{"formula": "BaAs2Te2Se6", "sg": "P-1", "xc": "r2SCAN+rVV10", "elastic stiffness constant C24 [GPa]": 3.4, "elastic stiffness constant C25 [GPa]": 2.8, "elastic stiffness constant C26 [GPa]": 2.5, "elastic stiffness constant C34 [GPa]": 2.4, "elastic stiffness constant C35 [GPa]": 4.0, "elastic stiffness constant C36 [GPa]": -4.5}
{"formula": "Pb₃Sb₂Te₂S₄", "sg": "#166", "xc": "r2SCAN+rVV10", "elastic stiffness constant C11 [GPa]": 88.6, "elastic stiffness constant C12 [GPa]": 23.5, "elastic stiffness constant C13 [GPa]": 25.4, "elastic stiffness constant C33 [GPa]": 50.0, "elastic stiffness constant C44 [GPa]": 26.7, "elastic stiffness constant C14 [GPa]": -12.4}
{"formula": "CoC₂O₄·2H₂O", "sg": "#15", "xc": "r2SCAN+U+rVV10", "elastic stiffness constant C46 [GPa]": -1.2}
{"formula": "Ni₆SnAs", "sg": "#123", "xc": "r²SCAN", "elastic stiffness constant C11 [GPa]": 273, "elastic stiffness constant C12 [GPa]": 161, "elastic stiffness constant C13 [GPa]": 153, "elastic stiffness constant C33 [GPa]": 282, "elastic stiffness constant C44 [GPa]": 90.6, "elastic stiffness constant C66 [GPa]": 91.3}